## tetragonal scheelite BiO4V
r²SCAN results
pressure dependence ∂νi/∂P of the highest-frequency vibration: 3.2 cm-1/GPa
Gruneisen parameter of the highest phonon mode: 0.54
minimum mode Grüneisen parameter for frequencies at or above 50 cm-1: -0.6
K: 140 GPa
measured: BiO4V (C2/c): bulk modulus = 150 GPa